- CoFe (P-3m1): r²SCAN magnetisation 2.41 T, spin polarisation at Fermi level -35 % [observed: CoFe (phase not stated): saturation magnetisation = 2.4 T (298 K)]
- ClCrS (Pmmn): r2SCAN+rVV10 exfoliation energy 15.9 meV/Å², exfoliation energy 43 meV/atom, layer ionisation energy 6.89 eV, layer electron affinity 5.68 eV
- hexagonal HgO, +2% uniaxial strain along [11-20], other dimensions held: rev-vdW-DF2 (remark: doubtful: the k-points may have missed a band edge, or a crossing of bands) electron effective mass 1.84 m_e
- F6Fr2KZn (Fm-3m): r²SCAN permittivity at 633 nm (ε1) 3.3, permittivity at 633 nm (ε2) 0.01
- cubic AgSbF6(100)/SiC(100) [F-43m] stack: r2SCAN+rVV10 with HSE06 band edges valence offset (film less substrate) -2.62 eV, conduction offset (film less substrate) -1.51 eV
- Nb4PtTa4 (I4/mmm): r²SCAN electrons per atom (filled shells, Ta 5d) 3.9, band centre from the Fermi level (filled shells, Ta 5d) -2.07 eV, electrons per atom (filled shells, Nb 4d) 4.3, band centre from the Fermi level (filled shells, Nb 4d) -1.75 eV, electrons per atom (filled shells, Pt 5d) 8.8, band centre from the Fermi level (filled shells, Pt 5d) -4.41 eV
- CuNpO2(TeO3)2 (P-1): r2SCAN+rVV10 electron mass (along c) 1.8 m_e, electron mass (at 18° from [1−10]) 14 m_e
- Br4H2TbTm (P-6m2): r2SCAN+rVV10 shifted to the HSE06 gap refractive index at 589 nm (across c) 2.18, refractive index at 589 nm (along c) 2.10